YWN₃ (space group #63) was studied in DFT (r2SCAN), where its frequency of the highest polar LO mode equals 981 cm^-1.
CdSiAsP (space group #24) was studied in DFT (r2SCAN), where its frequency of the highest polar LO mode equals 479 cm^-1.
Within r2SCAN and r2SCAN+rVV10, KHoS₂ (space group #166) is found to have a frequency of the highest polar LO mode of 305 cm^-1.
Within r2SCAN and r2SCAN+rVV10, rhombohedral WS₂ is found to have a frequency of the highest polar LO mode of 438 cm^-1.
Within r2SCAN and r2SCAN+rVV10, TiSnO₃ (space group #11) is found to have a frequency of the highest polar LO mode of 851 cm^-1.
sillenite Bi₁₂CoO₂₀ was studied in r2SCAN+U and HSE06, where its frequency of the highest polar LO mode equals 639 cm^-1.
Ca₂MgCrN₄ (space group #31) was studied in DFT (r2SCAN), where its frequency of the highest polar LO mode equals 936 cm^-1.
Sr₂RhRuO₈ (space group #1) was studied in r2SCAN and HSE06, where its frequency of the highest polar LO mode equals 819 cm^-1.